{"formula": "Ti6Al2As", "sg": "P-62m", "xc": "PET-OMAD-S (machine-learned potential)", "shear modulus (Hill average) [GPa]": 58.33, "Young's modulus (Hill average) [GPa]": 149.6, "elastic constant C11 [GPa]": 198.5, "elastic constant C12 [GPa]": 77.57, "elastic constant C13 [GPa]": 87.82, "elastic constant C33 [GPa]": 140.5}
{"formula": "Nb2VC2", "sg": "C2/m", "xc": "PET-MAD-S 1.6 (machine-learned potential)", "shear modulus (Hill average) [GPa]": 122.4, "Young's modulus (Hill average) [GPa]": 310.9, "Poisson's ratio (Hill average)": 0.270, "longitudinal speed of sound in a polycrystal [km/s]": 7.397, "transverse speed of sound in a polycrystal [km/s]": 4.154, "elastic Debye temperature [K]": 597.7}
{"formula": "Cd3HgS3Se", "sg": "R3m", "xc": "PET-OMat-S (machine-learned potential)", "shear modulus (Hill average) [GPa]": 16.42, "Young's modulus (Hill average) [GPa]": 44.37, "elastic constant C11 [GPa]": 76.64, "elastic constant C12 [GPa]": 38.41, "elastic constant C13 [GPa]": 33.68, "elastic constant C33 [GPa]": 82.54}
{"formula": "CuInSn", "sg": "R-3m", "xc": "PET-OMat-S (machine-learned potential)", "shear modulus (Hill average) [GPa]": 21.17, "Young's modulus (Hill average) [GPa]": 56.37, "elastic constant C11 [GPa]": 81.40, "elastic constant C12 [GPa]": 42.58, "elastic constant C13 [GPa]": 42.69, "elastic constant C33 [GPa]": 82.47}
{"formula": "SrCaS2O8", "sg": "P-3m1", "xc": "PBEsol", "shear modulus (Hill average) [GPa]": 24.54, "Young's modulus (Hill average) [GPa]": 65.03, "elastic constant C11 [GPa]": 106.7, "elastic constant C12 [GPa]": 52.35, "elastic constant C13 [GPa]": 39.09}
{"formula": "CrRu5", "sg": "Cmmm", "xc": "MACE-MPA-0 (machine-learned potential)", "shear modulus (Hill average) [GPa]": 177.0, "Young's modulus (Hill average) [GPa]": 441.9, "Poisson's ratio (Hill average)": 0.248, "longitudinal speed of sound in a polycrystal [km/s]": 6.858, "transverse speed of sound in a polycrystal [km/s]": 3.970, "elastic Debye temperature [K]": 547.8}
{"formula": "rock-salt uranium monoarsenide", "xc": "SevenNet-l3i5 (machine-learned potential)", "shear modulus (Hill average) [GPa]": 30.35, "Young's modulus (Hill average) [GPa]": 81.94, "elastic constant C11 [GPa]": 240.6, "elastic constant C12 [GPa]": 16.04, "elastic constant C44 [GPa]": 7.19, "Poisson's ratio (Hill average)": 0.350}
{"formula": "Pb3Zn2S2Te3", "sg": "Cm", "xc": "r2SCAN", "shear modulus (Hill average) [GPa]": 10.94, "Young's modulus (Hill average) [GPa]": 28.35, "Poisson's ratio (Hill average)": 0.296, "longitudinal speed of sound in a polycrystal [km/s]": 2.437, "transverse speed of sound in a polycrystal [km/s]": 1.313, "elastic Debye temperature [K]": 138.4}
{"formula": "CdIn2GeSb4", "sg": "I-42m", "xc": "PBEsol", "shear modulus (Hill average) [GPa]": 20.45, "Young's modulus (Hill average) [GPa]": 53.23, "elastic constant C11 [GPa]": 63.72, "elastic constant C12 [GPa]": 35.23, "elastic constant C13 [GPa]": 35.86, "elastic constant C33 [GPa]": 61.55}
{"formula": "Fr4K2I5Cl", "sg": "P-3m1", "xc": "PET-MAD-S 1.6 (machine-learned potential)", "shear modulus (Hill average) [GPa]": 4.67, "Young's modulus (Hill average) [GPa]": 12.13, "elastic constant C11 [GPa]": 14.76, "elastic constant C12 [GPa]": 6.05, "elastic constant C13 [GPa]": 8.11, "elastic constant C33 [GPa]": 16.08}
{"formula": "Cr7Ga", "sg": "I4/mmm", "xc": "SevenNet-0 (machine-learned potential)", "shear modulus (Hill average) [GPa]": 24.09, "Young's modulus (Hill average) [GPa]": 68.33, "elastic constant C11 [GPa]": 258.3, "elastic constant C12 [GPa]": 214.6, "elastic constant C13 [GPa]": 143.6, "elastic constant C33 [GPa]": 112.7}
{"formula": "La3Al2In4", "sg": "C2/m", "xc": "PET-OMAD-S (machine-learned potential)", "shear modulus (Hill average) [GPa]": 22.37, "Young's modulus (Hill average) [GPa]": 58.72, "Poisson's ratio (Hill average)": 0.312, "longitudinal speed of sound in a polycrystal [km/s]": 3.520, "transverse speed of sound in a polycrystal [km/s]": 1.840, "elastic Debye temperature [K]": 206.9}
{"formula": "W3Ag2Ni", "sg": "P4/mmm", "case": "lattice fixed to that of W3Ir2Ni", "xc": "PET-OMat-S (machine-learned potential)", "shear modulus (Hill average) [GPa]": 96.76, "Young's modulus (Hill average) [GPa]": 259.3, "elastic constant C11 [GPa]": 395.9, "elastic constant C12 [GPa]": 188.8, "elastic constant C13 [GPa]": 226.4, "elastic constant C33 [GPa]": 358.6}
{"formula": "C4H5N3Te", "sg": "P-1", "xc": "rVV10", "shear modulus (Hill average) [GPa]": 5.81, "Young's modulus (Hill average) [GPa]": 15.49, "Poisson's ratio (Hill average)": 0.333}
{"formula": "Ba2RuAgC", "sg": "P4/mmm", "xc": "MACE-MPA-0 (machine-learned potential)", "shear modulus (Hill average) [GPa]": 20.74, "Young's modulus (Hill average) [GPa]": 53.93, "elastic constant C11 [GPa]": 79.05, "elastic constant C12 [GPa]": 11.88, "elastic constant C13 [GPa]": 16.31, "elastic constant C33 [GPa]": 190.8}
{"formula": "HfV2MoO6", "sg": "R3", "xc": "PET-OMat-S (machine-learned potential)", "shear modulus (Hill average) [GPa]": 69.54, "Young's modulus (Hill average) [GPa]": 183.6, "elastic constant C11 [GPa]": 270.5, "elastic constant C12 [GPa]": 134.3, "elastic constant C13 [GPa]": 126.0, "elastic constant C33 [GPa]": 226.9}